Computed values

Formula; Space group; System; Theory; Remark; Result
Ni(001) deposited on Ga2O3(0001) (corundum structure); -; -; r²SCAN+rVV10; this method failed a lab check: a work of adhesion's change between two substrates; "work of interfacial separation per unit area 1.88 J m⁻²; metal–substrate work of adhesion W_a (not exceeding 2σ_metal) 1.88 J m⁻²; contact angle 111 °"
BaLu2O4; Pnma; holes; r²SCAN+SOC; -; "(S²σ/τ)_max at room temperature 8.3 ×10¹⁰ W/(m K² s); (S²σ/τ)_max at T = 600 K 16 ×10¹⁰ W/(m K² s); (S²σ/τ)_max at T = 900 K 20 ×10¹⁰ W/(m K² s)"
Hf3Mn2Zn; P4/mmm; -; r²SCAN; -; "imaginary part of the interband dielectric function at 0.5 eV 60; imaginary part of the interband dielectric function at 0.75 eV 46; imaginary part of the interband dielectric function at 1 eV 27; imaginary part of the interband dielectric function at 1.25 eV 21; imaginary part of the interband dielectric function at 1.5 eV 17; imaginary part of the interband dielectric function at 2 eV 15"
CrMgO12P3Ti; R3c; -; r²SCAN+U; -; "m_e* in the ab plane 43 m_0; electron m* (∥ c) 30 m_0"
BaCu2Sr2; P4/mbm; -; r²SCAN; -; "principal EFG component V_zz at the Ba site 5.23 ×10²¹ V/m²; electric field gradient asymmetry η at the barium nucleus 0.00; Ba NQCC (absolute value) 29.8 MHz; max. NQR freq. (Ba) 14.9 MHz; principal EFG component V_zz at the Sr site 4.55 ×10²¹ V/m²; electric field gradient asymmetry η at the strontium nucleus 0.08"
AgInScZn; F-43m; -; r²SCAN; -; "ω_p 5.43 eV; Fermi velocity v_F (rms) 8.18 ×10⁵ m/s; resistivity–mean free path product (ρλ) 13.8 ×10⁻¹⁶ Ω m²"
BaSn2O5; Pbam; wavelength: 266, thickness: 1000, diameter: 30, bias: 2, gap: HSE06, bands: semilocal, hole mobility: 0.75; a photodiode's simulation (drift-diffusion from r²SCAN and HSE06, with an input set by hand); with an input set by hand; "photodiode 3 dB bandwidth 16.34 GHz; QE at 266 nm 100 %; product of 3 dB bandwidth and QE 16.33 GHz; saturation current density J_sat 922.1 A/cm²"
Cs2F12Ga3K; R-3m; -; r²SCAN shifted to the HSE06 gap; -; "photon energy at which the direct absorption coefficient reaches 1 μm⁻¹ 8.26 eV; calculated optical absorption onset relative to E_g 0.17 eV; photon energy at which the direct absorption coefficient reaches 10 μm⁻¹ 9.06 eV; direct-transition absorption coefficient α(589 nm) 0.00 per μm; photovoltaic efficiency limit of a 0.5 μm film from direct optical transitions 0.0 %"
S3ScY; Pnma; -; r²SCAN; -; volume per atom 21.3 Å³/atom
InS2Sc; R3m; holes in the valence band; HSE06+SOC; -; "thermopower S with 1e+18 carriers/cm³ at 900 K 417 μV K⁻¹; thermopower S with 1e+19 carriers/cm³ at 900 K 326 μV K⁻¹; thermopower S with 1e+20 carriers/cm³ at 900 K 148 μV K⁻¹"
BCo2Ge; P-6m2; -; r²SCAN; -; magnetic moment 0.00 μ_B/atom
Sr4Cu3Ga; Pmm2; -; r²SCAN; -; "C_abs/V of a small sphere in water (400–700 nm) 39 μm²/μm³; C_abs/V of a small sphere in water (700–1350 nm) 7.4 μm²/μm³"